First-principles data

Si0.5B0.44P0.06O1.81 glass
functional: r2SCAN+rVV10
remark: a learned potential made the glass
cv (harmonic, 100 K): 0.294 J/(g K)
cv (harmonic, 150 K): 0.441 J/(g K)
cv (harmonic, 200 K): 0.571 J/(g K)
cv (harmonic, 250 K): 0.684 J/(g K)
cv (harmonic, 300 K): 0.782 J/(g K)
cv (harmonic, 400 K): 0.939 J/(g K)

lanthanum oxynitride glass (LaO1.225N0.183)
functional: r2SCAN+rVV10
remark: a learned potential made the glass
cv (harmonic, 100 K): 0.176 J/(g K)
cv (harmonic, 150 K): 0.241 J/(g K)
cv (harmonic, 200 K): 0.282 J/(g K)
cv (harmonic, 250 K): 0.308 J/(g K)
cv (harmonic, 300 K): 0.325 J/(g K)
cv (harmonic, 400 K): 0.344 J/(g K)

Se0.78As0.22 glass
functional: r2SCAN+rVV10
remark: a learned potential made the glass
cv (harmonic, 500 K): 0.314 J/(g K)
cv (harmonic, 600 K): 0.316 J/(g K)

amorphous Al80Mg15Si5 oxide
functional: r2SCAN+rVV10
remark: a learned potential made the glass
cv (harmonic, 100 K): 0.233 J/(g K)
cv (harmonic, 150 K): 0.410 J/(g K)
cv (harmonic, 200 K): 0.566 J/(g K)
cv (harmonic, 250 K): 0.695 J/(g K)
cv (harmonic, 300 K): 0.796 J/(g K)
cv (harmonic, 400 K): 0.936 J/(g K)